Computed values

We ran DFT-r2SCAN on trigonal N$_9$Si$_3$Ti$_7$ (P3m1, No. 156) and found that its cell volume (Z = 1) is 198.9 Å³.

When trigonal C$_3$Ga$_2$Ti$_4$ (P$\bar{3}$m1, No. 164) is calculated with DFT-r2SCAN, the cell volume is 113.5 Å³, the number of atoms in the cell is 9 and the volume per atom is 12.61 Å³.

We ran DFT-r2SCAN on TbZrS2 (R-3m) and found that its cell volume (hexagonal axes, Z = 3) is 233.2 Å³ and its volume per atom is 19.43 Å³.

When monoclinic Au$_3$O$_6$ScY$_2$ (C2/m, No. 12) is calculated with MACE-MPA-0 (machine-learned potential), the cell volume (Z = 2) is 387.8 Å³.

We ran DFT-HSE06 on tetragonal GePt$_4$Si (P4mm, No. 99) and found that its cell volume is 92.02 Å³, its number of formula units Z is 1 and its volume per atom is 15.34 Å³.

We ran DFT-PBEsol on tetragonal CsCu$_5$P$_2$Pt (P4/mmm, No. 123) and found that its cell volume (Z = 1) is 159.1 Å³ and its volume per atom is 17.68 Å³.

When cubic CPrRh$_3$ (Pm$\bar{3}$m, No. 221) is calculated with DFT-r2SCAN, the cell volume (Z = 1) is 75.10 Å³.

We ran MACE-MPA-0 (machine-learned potential) on tetragonal BiClSe$_2$Zn$_4$ (I4/mmm, No. 139) and found that its cell volume (Z = 2) is 338.2 Å³.

When cubic Li$_2$RbSb (Fm$\bar{3}$m, No. 225) is calculated with r2SCAN+rVV10, the cell volume (16 atoms) is 400.2 Å³.

When tetragonal Al$_2$Bi$_3$LaO$_{12}$Sc$_2$ (P$\bar{4}$, No. 81) is calculated with DFT-PBEsol, the cell volume is 235.2 Å³ and the number of atoms in the cell is 20.

We ran DFT-r2SCAN on Y8FeSb3Te4 (R-3m) and found that its cell volume (hexagonal axes, Z = 3) is 1397 Å³ and its volume per atom is 29.11 Å³.

When rhombohedral Cl$_2$Li$_5$N (R$\bar{3}$m, No. 166) is calculated with optB88-vdW, the cell volume (hexagonal axes, Z = 3) is 335.2 Å³.

When monoclinic AlCu$_2$GaTe$_4$ (Pc, No. 7) is calculated with GAM, the cell volume (16 atoms) is 479.0 Å³.

When Y4Pt3Ga16 (P4/mmm) is calculated with DFT-r2SCAN, the cell volume is 419.1 Å³ and the number of atoms in the cell is 23.

We ran DFT-PBEsol on orthorhombic Hf$_2$MoNbO$_8$ (Amm2, No. 38) and found that its cell volume (Z = 2) is 249.1 Å³.

We ran rev-vdW-DF2 on tetragonal AsKRh (P4/nmm, No. 129) and found that its cell volume (Z = 2) is 164.6 Å³.

We ran DFT-r2SCAN on rhombohedral Al$_4$In$_3$P$_4$Sb$_3$ (R3m, No. 160) and found that its cell volume (hexagonal axes, Z = 3) is 1102 Å³ and its volume per atom is 26.23 Å³.

When monoclinic Ge$_2$HfO$_8$Si (Pm, No. 6) is calculated with DFT-r2SCAN, the cell volume is 116.4 Å³ and the number of formula units Z is 1.

We ran DFT-PBEsol on monoclinic AlInSe$_2$ (C2/c, No. 15) and found that its cell volume is 402.4 Å³ and its number of atoms in the cell is 16.

When monoclinic lanthanum diselenide (P2$_1$/c, No. 14) is calculated with DFT-PBEsol, the cell volume is 300.6 Å³ and the number of formula units Z is 4.

When monoclinic CdMgO$_5$Zn$_3$ (Cm, No. 8) is calculated with MACE-MPA-0 (machine-learned potential), the cell volume is 263.3 Å³ and the number of formula units Z is 2.

When monoclinic AlAs$_2$GaIn$_4$P$_4$ (Cm, No. 8) is calculated with PET-OMAD-S (machine-learned potential), the cell volume (24 atoms) is 587.0 Å³.

When rhombohedral AgAl$_4$CoRh$_2$ (R$\bar{3}$m, No. 166) is calculated with MACE-MPA-0 (machine-learned potential), the cell volume (hexagonal axes, 24 atoms) is 329.7 Å³ and the volume per atom is 13.74 Å³.

We ran SevenNet-0 (machine-learned potential) on Si3TiO8 (Cmmm) and found that its cell volume is 243.1 Å³ and its number of formula units Z is 2.